Calculated properties

[DFT (r2SCAN)] Ti₈Al₂CN₃O₂ [Cm]: cell volume V = 368.1 Å³, number of formula units Z = 2
[DFT (r2SCAN)] CsNdNb2O7 [P4/mmm]: cell volume V = 171.2 Å³, number of atoms in the cell = 11
[PBE+D3(BJ)] PtSeTe [P3m1]: cell volume V (3 atoms) = 65.32 Å³
[PET-OMat-S (machine-learned potential)] In₅P₃As₂ [R3m]: cell volume V (hexagonal axes) = 831.0 Å³, number of formula units Z = 3
[MACE-MPA-0 (machine-learned potential)] Na-Cu-Bi compound NaCu₄Bi₂ [R3̄m] (remark: doubtful: it relaxed to a cell whose proportions differ from the given one's by over 8%): cell volume V (hexagonal axes) = 452.4 Å³, number of atoms in the cell = 21
[PET-OMat-S (machine-learned potential)] SrCuZnGe2 [I-4m2]: cell volume V (Z = 2) = 197.0 Å³
[r²SCAN+rVV10] Pd-Cu-Zn compound Pd₆Cu₂Zn [Fmmm]: cell volume V = 495.3 Å³, number of atoms in the cell = 36, volume per atom = 13.76 Å³
[PET-OMat-S (machine-learned potential)] hafnium vanadium oxide HfVO₄ [I4̄m2]: cell volume V = 153.8 Å³, number of formula units Z = 2
[r²SCAN+rVV10] FeCr2SnO6 [R3]: cell volume V (hexagonal axes) = 313.5 Å³, number of formula units Z = 3, volume per atom = 10.45 Å³
[DFT (LDA)] rocksalt PbS: cell volume V = 196.0 Å³, number of atoms in the cell = 8
[r²SCAN+rVV10] BaWO₃Br₂ [Imm2]: cell volume V (14 atoms) = 292.2 Å³, volume per atom = 20.87 Å³
[DFT (r2SCAN)] VI2 [Pnma]: cell volume V = 391.3 Å³, number of atoms in the cell = 12